Calculated properties

1. LaTaO4 (P2/c): WC volume of the conventional unit cell 163.5 Å³, number of formula units Z 2, volume per atom 13.63 Å³
2. HfTeH2 (R-3m): r2SCAN+rVV10 volume of the conventional unit cell (hexagonal axes) 350.4 Å³, number of atoms in the cell 24, volume per atom 14.60 Å³
3. rubidium hexabromostannate(IV) (I4/m, no. 87): PET-OMat-S (machine-learned potential) volume of the conventional unit cell 675.8 Å³, number of atoms in the cell 18, volume per atom 37.54 Å³
4. ScMnSi (Pnma, no. 62): r²SCAN volume of the conventional unit cell (Z = 4) 198.7 Å³